Calculated properties

Fe$_6$Ga$_2$C in P4/mmm / r2SCAN / avg. Bader vol. (Fe) 11.3 Å3 / avg. Bader vol. (Ga) 13.9 Å3 / avg. Bader vol. (C) 9.0 Å3
LuFePoO$_6$ in P$\bar{3}$1c / r²SCAN+U / avg. Bader vol. (Lu) 12.3 Å3 / avg. Bader vol. (Fe) 7.6 Å3 / avg. Bader vol. (Po) 11.6 Å3 / avg. Bader vol. (O) 13.9 Å3
ScHf$_5$N$_5$ in C2/m / r2SCAN / avg. Bader vol. (Sc) 8.7 Å3 / avg. Bader vol. (Hf) 13.5 Å3 / avg. Bader vol. (N) 12.3 Å3
RbTa$_3$O$_6$(TeO$_3$)$_2$ in Pbcm / r2SCAN / avg. Bader vol. (Rb) 24.2 Å3 / avg. Bader vol. (Ta) 9.2 Å3 / avg. Bader vol. (Te) 17.9 Å3 / avg. Bader vol. (O) 14.5 Å3